r2SCAN meta-GGA gives URh6Si4 [P-6m2, #187] an intraband plasma frequency of 3.00 eV, a root-mean-square Fermi velocity of 3.99 ×10⁵ m/s, a ρ·λ of 23.1 ×10⁻¹⁶ Ω m², a smallest principal plasma frequency of 2.81 eV, a maximum plasma frequency of 3.35 eV and a product of resistivity and electron mean free path along the most favourable axis of 19.5 ×10⁻¹⁶ Ω m². r²SCAN+rVV10 predicts that tetragonal PdBi2 has an intraband plasma frequency of 6.46 eV, a root-mean-square Fermi velocity of 9.76 ×10⁵ m/s, a ρ·λ of 12.2 ×10⁻¹⁶ Ω m², a smallest principal plasma frequency of 5.67 eV, a maximum plasma frequency of 6.82 eV and a product of resistivity and electron mean free path along the most favourable axis of 11.3 ×10⁻¹⁶ Ω m². r2SCAN meta-GGA predicts that ζ-Ti4N3 has an intraband plasma frequency of 3.53 eV, a root-mean-square Fermi velocity of 3.27 ×10⁵ m/s, a ρ·λ of 13.7 ×10⁻¹⁶ Ω m², a smallest principal plasma frequency of 3.29 eV, a maximum plasma frequency of 3.96 eV and a product of resistivity and electron mean free path along the most favourable axis of 11.3 ×10⁻¹⁶ Ω m². r2SCAN meta-GGA predicts that Ca2Pt4CuSi3 [P-4m2] has an intraband plasma frequency of 4.66 eV, a root-mean-square Fermi velocity of 5.29 ×10⁵ m/s, a ρ·λ of 12.4 ×10⁻¹⁶ Ω m², a smallest principal plasma frequency of 3.47 eV, a maximum plasma frequency of 5.16 eV and a product of resistivity and electron mean free path along the most favourable axis of 10.1 ×10⁻¹⁶ Ω m². r2SCAN meta-GGA predicts that Y2Pt4Al3Sn [P-4m2] has an intraband plasma frequency of 3.93 eV, a root-mean-square Fermi velocity of 4.88 ×10⁵ m/s, a ρ·λ of 17.0 ×10⁻¹⁶ Ω m², a smallest principal plasma frequency of 2.13 eV, a maximum plasma frequency of 4.57 eV and a product of resistivity and electron mean free path along the most favourable axis of 12.3 ×10⁻¹⁶ Ω m². r2SCAN meta-GGA gives ScTi2ZnC [P4/mmm, #123] an intraband plasma frequency of 2.92 eV, a root-mean-square Fermi velocity of 3.37 ×10⁵ m/s, a ρ·λ of 19.4 ×10⁻¹⁶ Ω m², a smallest principal plasma frequency of 2.62 eV, a maximum plasma frequency of 3.06 eV and a product of resistivity and electron mean free path along the most favourable axis of 18.0 ×10⁻¹⁶ Ω m². r2SCAN meta-GGA predicts that MgAu3Sn [Pmmn, #59] has an intraband plasma frequency of 5.77 eV, a root-mean-square Fermi velocity of 9.16 ×10⁵ m/s, a ρ·λ of 14.3 ×10⁻¹⁶ Ω m², a smallest principal plasma frequency of 5.22 eV, a maximum plasma frequency of 6.51 eV and a product of resistivity and electron mean free path along the most favourable axis of 12.2 ×10⁻¹⁶ Ω m². r2SCAN meta-GGA gives Hf2CuAl3 [R-3m, #166] an intraband plasma frequency of 3.75 eV, a root-mean-square Fermi velocity of 4.01 ×10⁵ m/s, a ρ·λ of 14.9 ×10⁻¹⁶ Ω m², a smallest principal plasma frequency of 3.70 eV, a maximum plasma frequency of 3.85 eV and a product of resistivity and electron mean free path along the most favourable axis of 14.1 ×10⁻¹⁶ Ω m². r²SCAN+rVV10 predicts that AgV2S4 [P3m1, #156] has an intraband plasma frequency of 1.36 eV, a root-mean-square Fermi velocity of 2.01 ×10⁵ m/s, a ρ·λ of 53.8 ×10⁻¹⁶ Ω m², a smallest principal plasma frequency of 0.24 eV, a maximum plasma frequency of 1.66 eV and a product of resistivity and electron mean free path along the most favourable axis of 36.2 ×10⁻¹⁶ Ω m². r2SCAN meta-GGA predicts that Ca2Pt3Ga4Si [P-4m2, #115] has an intraband plasma frequency of 5.06 eV, a root-mean-square Fermi velocity of 7.01 ×10⁵ m/s, a ρ·λ of 13.8 ×10⁻¹⁶ Ω m², a smallest principal plasma frequency of 3.02 eV, a maximum plasma frequency of 5.82 eV and a product of resistivity and electron mean free path along the most favourable axis of 10.4 ×10⁻¹⁶ Ω m². r2SCAN meta-GGA gives Rh5Al2Si [Pbam, #55] an intraband plasma frequency of 2.67 eV, a root-mean-square Fermi velocity of 3.17 ×10⁵ m/s, a ρ·λ of 23.4 ×10⁻¹⁶ Ω m², a smallest principal plasma frequency of 2.15 eV, a maximum plasma frequency of 3.45 eV and a product of resistivity and electron mean free path along the most favourable axis of 15.0 ×10⁻¹⁶ Ω m². r2SCAN meta-GGA gives YAu2Sb [R3m, #160] an intraband plasma frequency of 2.41 eV, a root-mean-square Fermi velocity of 5.18 ×10⁵ m/s, a ρ·λ of 49.0 ×10⁻¹⁶ Ω m², a smallest principal plasma frequency of 2.06 eV, a maximum plasma frequency of 2.98 eV and a product of resistivity and electron mean free path along the most favourable axis of 40.1 ×10⁻¹⁶ Ω m². r2SCAN meta-GGA gives Ta4Mo3Mn [P4/mmm, #123] an intraband plasma frequency of 6.27 eV, a root-mean-square Fermi velocity of 6.56 ×10⁵ m/s, a ρ·λ of 9.06 ×10⁻¹⁶ Ω m², a smallest principal plasma frequency of 5.01 eV, a maximum plasma frequency of 6.81 eV and a product of resistivity and electron mean free path along the most favourable axis of 7.78 ×10⁻¹⁶ Ω m². r2SCAN meta-GGA predicts that Ti5Mn4 [P-3m1, #164] has an intraband plasma frequency of 3.05 eV, a root-mean-square Fermi velocity of 2.50 ×10⁵ m/s, a ρ·λ of 15.1 ×10⁻¹⁶ Ω m², a smallest principal plasma frequency of 2.63 eV, a maximum plasma frequency of 3.24 eV and a product of resistivity and electron mean free path along the most favourable axis of 13.9 ×10⁻¹⁶ Ω m². r2SCAN meta-GGA gives Rb3Sr3IrO8 [R-3m, #166] an intraband plasma frequency of 0.95 eV, a root-mean-square Fermi velocity of 1.10 ×10⁵ m/s, a ρ·λ of 62.8 ×10⁻¹⁶ Ω m², a smallest principal plasma frequency of 0.75 eV, a maximum plasma frequency of 1.04 eV and a product of resistivity and electron mean free path along the most favourable axis of 55.0 ×10⁻¹⁶ Ω m². r2SCAN meta-GGA gives BaAgAuZn2 [Imm2] an intraband plasma frequency of 4.88 eV, a root-mean-square Fermi velocity of 6.79 ×10⁵ m/s, a ρ·λ of 15.2 ×10⁻¹⁶ Ω m², a smallest principal plasma frequency of 4.37 eV, a maximum plasma frequency of 5.22 eV and a product of resistivity and electron mean free path along the most favourable axis of 12.7 ×10⁻¹⁶ Ω m². r2SCAN meta-GGA gives Co5Zn4 [I4/mmm, #139] an intraband plasma frequency of 5.57 eV, a root-mean-square Fermi velocity of 5.31 ×10⁵ m/s, a ρ·λ of 11.2 ×10⁻¹⁶ Ω m², a smallest principal plasma frequency of 5.57 eV, a maximum plasma frequency of 5.58 eV and a product of resistivity and electron mean free path along the most favourable axis of 10.3 ×10⁻¹⁶ Ω m². r2SCAN meta-GGA predicts that LiY3Tl4 [R-3m, #166] has an intraband plasma frequency of 3.90 eV, a root-mean-square Fermi velocity of 6.02 ×10⁵ m/s, a ρ·λ of 20.4 ×10⁻¹⁶ Ω m², a smallest principal plasma frequency of 3.86 eV, a maximum plasma frequency of 3.98 eV and a product of resistivity and electron mean free path along the most favourable axis of 19.6 ×10⁻¹⁶ Ω m². r2SCAN meta-GGA predicts that Hf4PdZn [Cmmm] has an intraband plasma frequency of 2.92 eV, a root-mean-square Fermi velocity of 3.94 ×10⁵ m/s, a ρ·λ of 25.5 ×10⁻¹⁶ Ω m², a smallest principal plasma frequency of 2.86 eV, a maximum plasma frequency of 2.98 eV and a product of resistivity and electron mean free path along the most favourable axis of 24.0 ×10⁻¹⁶ Ω m². r2SCAN meta-GGA gives Sr2Ru2O7 [Fd-3m] an intraband plasma frequency of 1.31 eV, a root-mean-square Fermi velocity of 1.94 ×10⁵ m/s, a ρ·λ of 63.4 ×10⁻¹⁶ Ω m² and a current spin polarisation P of -7 %. r2SCAN meta-GGA gives CaAu8Bi3 [R3m] an intraband plasma frequency of 2.53 eV, a root-mean-square Fermi velocity of 4.70 ×10⁵ m/s, a ρ·λ of 38.0 ×10⁻¹⁶ Ω m², a smallest principal plasma frequency of 2.45 eV, a maximum plasma frequency of 2.69 eV and a product of resistivity and electron mean free path along the most favourable axis of 37.3 ×10⁻¹⁶ Ω m². r2SCAN meta-GGA gives Ta2Nb2Pd [I4/mmm, #139] an intraband plasma frequency of 4.63 eV, a root-mean-square Fermi velocity of 4.28 ×10⁵ m/s, a ρ·λ of 10.5 ×10⁻¹⁶ Ω m², a smallest principal plasma frequency of 3.98 eV, a maximum plasma frequency of 4.93 eV and a product of resistivity and electron mean free path along the most favourable axis of 9.01 ×10⁻¹⁶ Ω m². r2SCAN meta-GGA gives HfTiZnGa [I-4m2, #119] an intraband plasma frequency of 2.95 eV, a root-mean-square Fermi velocity of 3.04 ×10⁵ m/s, a ρ·λ of 18.8 ×10⁻¹⁶ Ω m², a smallest principal plasma frequency of 2.14 eV, a maximum plasma frequency of 3.28 eV and a product of resistivity and electron mean free path along the most favourable axis of 15.5 ×10⁻¹⁶ Ω m². r2SCAN meta-GGA gives Zr2TaPt [P4/mmm, #123] an intraband plasma frequency of 5.44 eV, a root-mean-square Fermi velocity of 5.27 ×10⁵ m/s, a ρ·λ of 9.24 ×10⁻¹⁶ Ω m², a smallest principal plasma frequency of 4.32 eV, a maximum plasma frequency of 5.92 eV and a product of resistivity and electron mean free path along the most favourable axis of 8.00 ×10⁻¹⁶ Ω m².